monoclinic InSb3Te6 in #8, sheet, layer count 1; PBE+D3(BJ); cleavage energy 0.47 J/m2
monoclinic GeP in #12, sheet, number of layers: 2; MACE-MPA-0+D3(BJ) (machine-learned potential); cleavage energy 0.58 J/m2
orthorhombic MoSeTe in #62, sheet, number of layers: 2; rVV10; cleavage energy 0.44 J/m2
monoclinic Bi2InSbTe6 in #8, sheet, number of layers: 2; PBE+D3(BJ); cleavage energy 0.46 J/m2
BiSbTe3 in R3m, sheet, 2 layers; PET-OMat-S+D3(BJ) (machine-learned potential); cleavage energy 0.40 J/m2
rhombohedral ordered InSe0.5S0.5 in #160, sheet, number of layers: 3; rVV10; cleavage energy 0.33 J/m2
orthorhombic Sb2S3 in #62, sheet, layer count 1; SevenNet-0+D3(BJ) (machine-learned potential); cleavage energy 0.52 J/m2
monoclinic ordered Sb2Se0.5Te2.5 in #10, sheet, layer count 1; PBE+D3(BJ); cleavage energy 0.45 J/m2
monoclinic BiInSb2Te6 in #8, sheet, number of layers: 2; PBE+D3(BJ); cleavage energy 0.46 J/m2
monoclinic Mo3SnTe8 in #6, sheet, layer count 1; PBE+D3(BJ); cleavage energy 0.58 J/m2
alpha-SnO in #129, sheet, number of layers: 4; r²SCAN+rVV10; cleavage energy 0.53 J/m2
rhombohedral Bi2Te3 in #166, sheet, number of layers: 3; PBE+D3(BJ); cleavage energy 0.46 J/m2